DFT results

tetragonal GeO2 (space group I-4m2, tetragonal), at 600 K; r2SCAN; wavenumber below which modes carry 50% of the heat in a polycrystal with 100 nm grains 70 cm^-1; wavenumber below which modes carry 90% of the heat in a polycrystal with 100 nm grains 187 cm^-1
tetragonal BiYOSe2 (space group P4/nmm, tetragonal); r2SCAN+rVV10; rigidity modulus 25.5 GPa; tensile modulus 67.9 GPa; Poisson coefficient 0.33; D_calc 6.71 g/cc; bulk modulus 62.7 GPa; A^U 5.7
CuPt-ordered AlInP2 (space group R3m, rhombohedral), at 6 GPa; PET-OMat-S (machine-learned potential); volume per atom 21.8 Å^3/atom
orthorhombic ZnSbI (space group Cmcm, orthorhombic); r2SCAN+rVV10 shifted to the HSE06 gap; calculated absorption onset relative to the band gap 1.00 eV; energy at which direct absorption first reaches 10 per micrometre 2.65 eV; direct optical absorption coefficient α at λ = 589 nm 0.69 per μm; limiting efficiency of a 0.5-micrometre-thick solar cell based on the direct absorption spectrum 16.2 %